Calculated properties

crystal & space group & method & calculated direct gap E$_g$^dir [eV] \\
\hline
CaLaMnCrO$_6$ & Pc & HSE & 3.27 \\